First-principles data

* BaPd2Si2 (Cmcm), (110) surface, ending in 2 Si over BaPd2: r²SCAN Δz of surface Si (positive away from the slab center) -0.06 Å
* CsCl-type MgRh (1 1 1), top layer a half layer of Rh, then Mg: r²SCAN Δz of surface Rh (positive away from the slab center) -0.44 Å
* BiFeIrO6 (10-12) (P-31c), top layer O, then O, O and O: r²SCAN Δz of surface O (positive away from the slab center) -0.01 Å
* β-Ge3N4 (11-20) (P6_3/m), top layer a half layer of N, then Ge: r²SCAN Δz of surface N (positive away from the slab center) -0.10 Å
* Zr3P (P42/n), (100) surface, ending in Zr over P: r²SCAN Δz of surface Zr (positive away from the slab center) -0.18 Å
* TaCrP (0 0 1) (Pnma), top layer Ta, then P: r²SCAN Δz of surface Ta (positive away from the slab center) -0.18 Å
* LaCr6S8 (R-3), (10-11) surface, ending in half a plane of La over S: r²SCAN Δz of surface La (positive away from the slab center) -0.84 Å
* bcc Ta (1 0 0), top layer Ta, then Ta: r²SCAN Δz of surface Ta (positive away from the slab center) -0.18 Å
* GeSbTe3 (R-3), (10-17) surface, ending in half a plane of Te over Te (out of SbTe), Ge, Sb (out of SbTe), Te, half a plane of Te and Te: r²SCAN+rVV10 Δz of surface Te (positive away from the slab center) -0.03 Å
* CuPSe (1 0 0) (Pnma), top layer Se, then Cu: r²SCAN Δz of surface Se (positive away from the slab center) 0.10 Å
* wurtzite-stannite Cu2CdGeS4 (0 1 0), top layer 2 S, then 2 Cu: r²SCAN Δz of surface S (positive away from the slab center) 0.04 Å
* Cs2NaCoF6 (1 1 -1) (C2/m), top layer Cs, then F: r²SCAN+U Δz of surface Cs (positive away from the slab center) -0.27 Å
* As2SeS2 (1 1 0) (P2_1/c), top layer As, then Se: r²SCAN+rVV10 Δz of surface As (positive away from the slab center) 0.16 Å
* SrRhF6 (P-1), (10-1) surface, ending in F over F, F and SrRh: r²SCAN Δz of surface F (positive away from the slab center) 0.03 Å
* Sn3IrS8 (0001) (R-3m), top layer S, then 3 S: r²SCAN+rVV10 Δz of surface S (positive away from the slab center) -0.01 Å
* MgPd2PtO6 (Cmmm), (021) surface, ending in 2 O over O: r²SCAN Δz of surface O (positive away from the slab center) 0.05 Å
* Ho2O3 (2 0 1) (Ia-3), top layer O, then Ho, HoO2, 2 O and O: r²SCAN Δz of surface O (positive away from the slab center) -0.07 Å
* Sr2SnSbAs (1 0 -1) (P2_1/m), top layer As, then Sr: r²SCAN+rVV10 Δz of surface As (positive away from the slab center) 0.10 Å
* La3Pd2CuIn3 (10-10) (P-62m), top layer La, then Pd: r²SCAN Δz of surface La (positive away from the slab center) -0.21 Å
* RhGa3 (Cmcm), (001) surface, ending in Ga over RhGa: r²SCAN Δz of surface Ga (positive away from the slab center) -0.19 Å
* NbRuB (Pmma), (001) surface, ending in B over 2 Ru: r²SCAN Δz of surface B (positive away from the slab center) -0.28 Å
* BaCuS3 (1 0 0) (P2_1), top layer S, then Ba: r²SCAN+rVV10 Δz of surface S (positive away from the slab center) -0.03 Å
* CrB-type SrSi (1 1 0), top layer Sr, then Si: r²SCAN Δz of surface Sr (positive away from the slab center) 0.00 Å
* YCuO3 (Pbcm), (111) surface, ending in O over CuO2: r²SCAN Δz of surface O (positive away from the slab center) -0.12 Å